Formula; Space group; System; Theory; Remark; Result
Co2Mn2As2N; I4/mmm, No. 139; -; r²SCAN; -; "density 6.88 g/cm³; cohesive energy 3.98 eV/atom; states at Fermi level 0.361 per eV per atom"
SbCl5·H2O; P1; -; optB86b-vdW; -; density 2.61 g/cm³
Cu2MgSiS4; Pmn21; -; r²SCAN; -; formation energy -0.85 eV per atom
LuZn3N3; P63/mmc; -; HSE06; -; "computed least direct gap 1.66 eV; density 8.11 g/cm³; energy above competing phases 13 meV/atom"
Sr2SbBr; R-3m, No. 166; -; r2SCAN+rVV10; -; static dielectric constant 12.4
Ca2BrF2; P4/nmm, No. 129; -; HSE06+D3; -; magnetic moment 0.00 μB per atom
Au3Cs4PH2; Amm2, No. 38; -; r2SCAN+rVV10; -; "density 6.25 g/cm³; energy above competing phases 69 meV/atom; cohesive energy 2.63 eV/atom"
AsTeI; P21/m, No. 11; -; r2SCAN+D4, averaged at 300 K; -; mean hole mass 0.84 mₑ
Co4Mn2SiB; P4/mmm, No. 123; -; r²SCAN; -; "largest atomic moment 2.93 μB; magnetisation 1.29 T; size of the spin polarisation at Fermi level 90 %; lead of parallel spins over the best other order 83 meV per magnetic atom"
CsCl-type AgLi; -; ε_biax = +2% in the (110) plane; PBEsol; -; "density of states within about 0.2 eV of the Fermi level 0.292 states/eV per atom; mean Fermi velocity 10.14 10⁵ m/s; Drude plasma energy (mean over directions) 7.590 eV; resistivity times mean free path, ρλ (mean over directions) 9.504 10⁻¹⁶ Ω m²; energy relative to the unstrained cell 2.424 meV/atom; mean in-plane stress, positive in tension 1.356 GPa"
ZnHgSSe; R3m, No. 160; -; PBE; -; volume 25.1 Å³ per atom
CsCl-type PdMg; -; ε_biax = +1% in the (001) plane; PBEsol; doubtful; "mean Fermi velocity 6.642 10⁵ m/s; energy relative to the unstrained cell -3.192 meV/atom"
CaN; C2/m, No. 12; -; r²SCAN; -; "density 2.56 g/cm³; cohesive energy 4.29 eV/atom"
barium arsenate; R-3m, No. 166; -; HSE06; -; computed least direct gap 6.49 eV
Ca2Se; R-3m, No. 166; -; PBE; -; formation energy -1.29 eV per atom
VCrMnSe3; Cc, No. 9; element: Cr; r2SCAN+U (U by linear response); -; band gap by r2SCAN+U, with its own U and no V 2.16 eV